Calculated properties

DFT-r2SCAN gives Cu7Pt (Fm-3m, #225) a plasma frequency ωp of 6.20 eV, an rms Fermi velocity ⟨v_F²⟩^(1/2) of 8.46 ×10⁵ m/s and a product of electrical resistivity ρ and carrier mean free path λ of 11.3 ×10⁻¹⁶ Ω m².
r2SCAN+U gives Al2GeNiO6 (R3, #146) (600 K) a frequency below which phonons contribute 50% of κL in 100 nm grains of 128 cm⁻¹ and a frequency below which phonons contribute 90% of κL in 100 nm grains of 317 cm⁻¹.
DFT-r2SCAN predicts that AmFrN3O11 (R-3c, #167) has an average volume of francium atoms by Bader partitioning of 40.2 Å3, an average volume of americium atoms by Bader partitioning of 14.1 Å3, an average volume of nitrogen atoms by Bader partitioning of 6.1 Å3 and an average volume of oxygen atoms by Bader partitioning of 16.7 Å3.
r2SCAN+rVV10 with dielectric-dependent hybrid r2SCAN band edges predicts that cubic germanium(110) with a tetragonal AlInP2(112) [zincblende (110)] overlayer, lattice match 2 (remark: not checked against measurements) has a VBO (AlInP2 relative to Ge) of -1.32 eV and a CBO (AlInP2 relative to Ge) of 0.44 eV.
DFT-r2SCAN gives Cu2O4Pb (I4_1/a, #88) a crystallographic density Dx of 8.65 g/cm3 and a ΔE vs. competing phases of 4 meV per atom.
DFT-r2SCAN gives the type-I clathrate Si (110) surface (Pm-3n, #223) (terminated by 2 Si over 2 Si, Si and Si, from the bulk band edges) a valence band maximum below the vacuum level of 5.3 eV. Experiment gives Si (Fd-3m) a surface ionisation energy of 5.3 eV (single crystal, (110) face, clean reconstructed surface).
r2SCAN with spin–orbit coupling gives GeK3Te3 (C2/c, #15) a r²SCAN energy gap with spin-orbit interaction of 1.43 eV.
r2SCAN with HSE06 band edges gives cobalt substituting for vanadium in Bi6CaO20V4 (P-1, #2) (Wyckoff position 2i (0.34, 0.38, 0.25), at the chemical potential limit that most favours the defect) a defect formation energy ΔHD,q (q = -4, EF = EV) of 12.78 eV.
DFT-r2SCAN gives CuNi2Sc2 (P4/mbm, #127) an ε2^inter(3 eV) of 12 and an ε2^inter(5 eV) of 7.4.
DFT-r2SCAN gives CrCu3STe3 (R3m, #160) a plasma frequency ωp of 1.67 eV, an rms Fermi velocity ⟨v_F²⟩^(1/2) of 3.15 ×10⁵ m/s, a product of electrical resistivity ρ and carrier mean free path λ of 57.1 ×10⁻¹⁶ Ω m², a min. plasma freq. of 1.65 eV, a largest principal value of ωp of 1.69 eV and a figure of merit ρλ along the optimal transport axis of 56.9 ×10⁻¹⁶ Ω m².
DFT-r2SCAN predicts that InO6PtTe (P4_2nm, #102) has a total DOS at the Fermi energy calculated with SOC of 0.18 per eV per atom.
r2SCAN+rVV10 predicts that a-Ge26Te74 (remark: a learned potential made the glass; this method failed its lab check; its conductivities tend to be low) has a harmonic Allen-Feldman heat conductivity at 300 K of 0.128 W/m·K and a coefficient of thermal diffusivity at 300 K of 0.111 mm²/s.
DFT-r2SCAN gives ordered Cd0.5Zn0.5S (Cm, #8) a single-crystal elastic constant C11 of 115 GPa, a single-crystal elastic constant C12 of 40.0 GPa, a single-crystal elastic constant C13 of 51.6 GPa, a single-crystal elastic constant C22 of 106 GPa, a single-crystal elastic constant C23 of 54.8 GPa and a single-crystal elastic constant C33 of 104 GPa.
DFT-r2SCAN predicts that AgCdF6In (P4_2nm, #102) has an electron effective mass m* of 0.47 mₑ.
PBE0 predicts that the nitrogen–nitrogen complex (N_O–N_O) in hexagonal La2O3 (remark: the host may rearrange around N_O(+2); a level of N_O–N_O may be missing) has a binding energy ((N_O–N_O)²⁺ formed from N_O⁰ + N_O²⁺, energy released on pairing) of 3.44 eV.
HSE06 with spin–orbit coupling gives the junction between gallium phosphide and AlSb0.125P0.875 on GaP(001) a CBO (AlSb0.125P0.875 relative to GaP) of -0.651 eV, a VBO (GaP relative to AlSb0.125P0.875) of -0.042 eV, a theoretical band gap Eg of GaP of 2.218 eV and a theoretical band gap Eg of AlSb0.125P0.875 of 1.525 eV.